Computed values

| formula | space group | functional | result |
|---|---|---|---|
| orthorhombic SiS2 | Ibam | DFT-LDA | cell volume V (Z = 4) 273.8 Å³; volume per atom 22.82 Å³ |
| La2BAlO6 | P4/mmm | PET-OMat-S (machine-learned potential) | cell volume V 103.4 Å³; number of atoms in the cell 10 |
| SrCa7Mn6Cr2O23 | P1 | r²SCAN+U | cell volume V (39 atoms) 426.3 Å³; volume per atom 10.93 Å³ |
| BaMn2OS2 | P4/mmm | r²SCAN+rVV10 | cell volume V (Z = 1) 113.2 Å³ |
| BaCu2S2 | I4_1/amd | GGA-PBEsol | cell volume V (20 atoms) 479.8 Å³ |
| La2MgHfO6 | R-3 | r²SCAN | cell volume V (hexagonal axes, 30 atoms) 392.1 Å³ |
| Ni3Au2AgSb2 | Amm2 | GGA-PBEsol | cell volume V 259.3 Å³; number of atoms in the cell 16; volume per atom 16.21 Å³ |
| GaAl4P2Sb3 | Imm2 | r²SCAN | cell volume V 510.6 Å³; number of atoms in the cell 20 |